When tetragonal Ba8Bi5At (I-4, #82) is calculated with r2SCAN+rVV10, the average partial charge on barium by Bader partitioning is 1.24 e, the average partial charge on bismuth by Bader partitioning is -1.82 e and the average partial charge on astatine by Bader partitioning is -0.85 e.
We ran perturbation theory (r2SCAN) on cubic CoScTe (F-43m, #216) and found that its clamped-ion permittivity ε_∞ used for AMSET transport calculations is 16.4.
When the H interstitial in rhombohedral CaSi(BO3)2 (R-3, #148) (at the defect's most favorable μ limit) is calculated with r2SCAN with HSE06 band edges, the E_f(q = +1, E_F = E_VBM) is -1.86 eV and the E_f(q = -1, E_F = E_VBM) is 6.77 eV.
When tetragonal HfAu2 (I4/mmm, #139) (at the lattice parameters of TiAu2) is calculated with WC, the D(E) averaged from about 0.2 eV below to about 0.2 eV above E_F is 0.435 states/eV per atom and the Fermi velocity averaged over the Fermi surface is 3.063 10⁵ m/s.
We ran r2SCAN+SOC on tetragonal CrPd6Sn (P4/mmm, #123) and found that its magnetocrystalline anisotropy constant is 0.31 MJ/m³ and its MCA energy is 0.24 meV per magnetic atom.
We ran r2SCAN+rVV10 with HSE06 band edges on α-BiNbO4 (010)/cubic Si (110) and found that its valence band step from Si to BiNbO4 is -2.93 eV.
When SiO2 (Pmma) is calculated with DFT-r2SCAN, the energy above hull (E_hull) is 20 meV/atom, the cohesive energy is 6.45 eV/atom and the ρ is 1.89 g/cm3. Experiment gives SiO2 (hexagonal) a density of 2650 kg/m³ (298 K). Experiment gives SiO2 (α-tridymite) a cohesive energy of 6.3675 eV per atom (0 K).
We ran DFT-r2SCAN on monoclinic TiVS3 (P2_1/m, #11) and found that its stiffness matrix element C11 is 111 GPa, its stiffness matrix element C12 is 32.0 GPa, its stiffness matrix element C13 is 41.3 GPa, its stiffness matrix element C22 is 155 GPa, its stiffness matrix element C23 is 40.4 GPa and its stiffness matrix element C33 is 129 GPa.